Calculated properties

formula	space group	functional	result
La4IrGa12	Im-3m	r²SCAN	energy above the hull (EAH) 99 meV per atom; energy of cohesion 3.97 eV atom⁻¹; total DOS at the Fermi energy 0.36 per eV per atom; bare electronic specific heat coefficient γ 14.6 mJ/(mol K²); ρ 7.55 g/cm3; formation energy E_f calculated with spin–orbit coupling (SOC) -0.625 eV atom⁻¹
Ba2Au3In2	C2/m	r²SCAN	energy above the hull (EAH) 91 meV per atom; energy of cohesion 3.37 eV atom⁻¹; total DOS at the Fermi energy 0.43 per eV per atom; bare electronic specific heat coefficient γ 7.14 mJ/(mol K²); ρ 8.44 g/cm3; formation energy E_f calculated with spin–orbit coupling (SOC) -0.638 eV atom⁻¹
Sc5Ir2Ga5	Immm	r²SCAN	energy above the hull (EAH) 36 meV per atom; energy of cohesion 4.86 eV atom⁻¹; total DOS at the Fermi energy 0.61 per eV per atom; bare electronic specific heat coefficient γ 17.3 mJ/(mol K²); ρ 7.35 g/cm3; formation energy E_f calculated with spin–orbit coupling (SOC) -0.806 eV atom⁻¹
Y2RhAgAl4	Amm2	r²SCAN	energy above the hull (EAH) 56 meV per atom; energy of cohesion 4.52 eV atom⁻¹; total DOS at the Fermi energy 0.41 per eV per atom; bare electronic specific heat coefficient γ 7.76 mJ/(mol K²); ρ 5.36 g/cm3
CaAu4Al8Si	P4mm	r²SCAN	energy above the hull (EAH) 13 meV per atom; energy of cohesion 4.03 eV atom⁻¹; total DOS at the Fermi energy 0.27 per eV per atom; bare electronic specific heat coefficient γ 9.0 mJ/(mol K²); ρ 6.86 g/cm3; formation energy E_f calculated with spin–orbit coupling (SOC) -0.560 eV atom⁻¹
Hf2NbRh	P4/mmm	r²SCAN	energy above the hull (EAH) 95 meV per atom; energy of cohesion 6.55 eV atom⁻¹; total DOS at the Fermi energy 1.01 per eV per atom; bare electronic specific heat coefficient γ 9.48 mJ/(mol K²); ρ 12.58 g/cm3; formation energy E_f calculated with spin–orbit coupling (SOC) -0.402 eV atom⁻¹
MgRh3(SO4)6	R3	r²SCAN	energy above the hull (EAH) 0.0 meV per atom; energy of cohesion 4.41 eV atom⁻¹; total DOS at the Fermi energy 0.30 per eV per atom; bare electronic specific heat coefficient γ 24.1 mJ/(mol K²); ρ 3.56 g/cm3
Y4ScIn3	R-3m	r²SCAN	energy above the hull (EAH) 92 meV per atom; energy of cohesion 3.93 eV atom⁻¹; total DOS at the Fermi energy 0.73 per eV per atom; bare electronic specific heat coefficient γ 13.76 mJ/(mol K²); ρ 5.68 g/cm3